DFT results

Sr$_6$Au$_9$Ag$_3$Al$_{10}$Cd$_2$ (space group No. 3), far pair by HSE06 hybrid DFT (remark: doubtful: it includes the strain energy of another functional's geometry) → pair interaction energy (negative = attractive) 0.022 eV